First-principles data

Crystal & Space group & Theory & Remark & Result \\
\hline
PbIn₂SnCl₆ & R3, #146 & r2SCAN+rVV10 & - & volume of the conventional unit cell (hexagonal axes, 30 atoms) 873.9 Å³ \\
defect chalcopyrite HgIn₂Te₄ & I4̄, #82 & vdW-DF2 & - & volume of the conventional unit cell 569.0 Å³; number of formula units Z 2 \\
Ge₂HfN₄ & P2₁/m, #11 & PBE & - & unit cell volume (Z = 2) 198.0 Å³; volume per atom 14.14 Å³ \\
AgZr₂TeO₈ & C2/m, #12 & r2SCAN & - & unit-cell volume (Z = 2) 300.5 Å³ \\
Si2C & C2221 & r2SCAN & - & unit cell volume (Z = 8) 295.8 Å³ \\
(NF3)2·HF & C2 & r2SCAN+rVV10 & - & unit cell volume 251.0 Å³; number of formula units Z 2 \\
BaAgSb & I4₁md, #109 & r2SCAN & - & unit-cell volume 385.5 Å³; number of atoms in the cell 12 \\
PtAl₅ & P4/mmm, #123 & EAM (force field) & - & unit cell volume (6 atoms) 95.44 Å³ \\
Ba₃Al₂Sb₄ & Fdd2, #43 & r2SCAN & - & cell volume V (72 atoms) 2474 Å³ \\
CoNi & R3̄m, #166 & r2SCAN & - & unit cell volume (hexagonal axes, Z = 3) 63.60 Å³ \\
CdMnTiO₄ & Imma, #74 & PBE+U & - & unit cell volume (28 atoms) 358.4 Å³; volume per atom 12.80 Å³ \\
K2PbI4 & Imma & PBEsol & - & unit cell volume 1163 Å³; number of formula units Z 4 \\
Sc₆TaTe₇I₇ & P3̄, #147 & r2SCAN+D4 & - & unit cell volume 1404 Å³; number of atoms in the cell 42; volume per atom 33.42 Å³ \\
WAs & Pnma, #62 & PET-OMAD-S (machine-learned potential) & - & unit cell volume 128.3 Å³; number of formula units Z 4 \\
CsTaI₆ & R3̄m, #166 & r2SCAN+rVV10 & - & cell volume V (hexagonal axes) 1140 Å³; number of atoms in the cell 24 \\
Ni₂Si & Fm3̄m, #225 & optB86b-vdW & - & unit cell volume 148.1 Å³; number of formula units Z 4 \\
Li₃Sc₂VO₆ & P1̄, #2 & r2SCAN+U & - & unit cell volume (12 atoms) 117.2 Å³; volume per atom 9.770 Å³ \\
AgCdPO4 & I-4 & MACE-MPA-0+D3(BJ) (machine-learned potential) & - & unit cell volume (14 atoms) 225.0 Å³ \\
BaCaSbH & P-6m2 & B1WC & - & cell volume V (4 atoms) 109.5 Å³; volume per atom 27.37 Å³ \\
trigonal Se & P3₁21, #152 & PBE & doubtful & volume of the unit cell (3 atoms) 86.82 Å³ \\
Zr₂RhGa₂ & P4/mbm, #127 & r2SCAN & - & unit cell volume 176.2 Å³; number of formula units Z 2 \\
Mg₃N₂ & P6₃/mmc, #194 & PET-MAD-S 1.6 (machine-learned potential) & - & volume of the unit cell (Z = 2) 124.2 Å³ \\
MnAl₆Ge₂ & P6̄2m, #189 & HSE06 & - & volume of the conventional unit cell 141.8 Å³; number of atoms in the cell 9 \\
YTa₂N₄ & Pnma, #62 & r2SCAN & - & conventional cell volume (Z = 4) 328.2 Å³ \\
ZnHfO3 & R3c & PBE & - & cell volume (hexagonal axes) 356.2 Å³; number of atoms in the cell 30 \\
ordered Si₂.₅Sn₀.₅C₂ & R3m, #160 & GFN1-xTB (tight binding) & - & cell volume (hexagonal axes, 30 atoms) 392.3 Å³ \\
CaLaCoCu & C2 & r2SCAN & - & conventional cell volume (Z = 2) 181.1 Å³; volume per atom 22.64 Å³ \\
LiSi₆N₄ & Cc, #9 & r2SCAN & - & cell volume V 1148 Å³; number of formula units Z 8 \\
MgZn4SSe4 & I-4m2 & r2SCAN+D4 & - & conventional cell volume 449.9 Å³; number of atoms in the cell 20; volume per atom 22.49 Å³ \\
SnGeS2Se2 & Pm & PBE+D3(BJ) & - & unit cell volume 134.4 Å³; number of formula units Z 1 \\
Au₂CdSiSeTe₃ & Cm, #8 & PBEsol & - & unit-cell volume 457.8 Å³; number of formula units Z 2 \\
ThSi2-type BaGe₂ & I4₁/amd, #141 & HSE06 & - & volume of the conventional unit cell 336.2 Å³; number of atoms in the cell 12; volume per atom 28.02 Å³ \\